{"formula": "ordered Hf0.5Zr0.5N", "sg": "R-3m, No. 166", "xc": "r2SCAN meta-GGA", "volume [Å³/atom]": 11.8}
{"formula": "Cu2Pt6Fe", "sg": "P4_2/mnm, No. 136", "xc": "r2SCAN meta-GGA", "volume [Å³/atom]": 14.2}
{"formula": "Hf2CN4", "sg": "P-3m1, No. 164", "xc": "PET-OMat-S+D3(BJ) (machine-learned potential)", "volume [Å³/atom]": 12.2}
{"formula": "RbO", "sg": "Immm, No. 71", "xc": "PET-OMAD-S (machine-learned potential)", "volume [Å³/atom]": 21.7}
{"formula": "Ti2Ru3Sb2", "sg": "R3m", "xc": "DFT (PBEsol)", "volume [Å³/atom]": 16.5}
{"formula": "Li3TmSc2Se6", "sg": "C2/m", "xc": "r2SCAN meta-GGA", "volume [Å³/atom]": 21.2}
{"formula": "SrCuO2", "sg": "Cmcm", "case": "-1% uniaxial strain along [010]", "xc": "r2SCAN meta-GGA", "volume [Å³/atom]": 13.5}
{"formula": "CoCs2SeSF", "sg": "Cm, No. 8", "xc": "DFT (PBEsol)", "remark": "doubtful: it relaxed to a cell whose proportions differ from the given one's by over 8%", "volume [Å³/atom]": 22.3}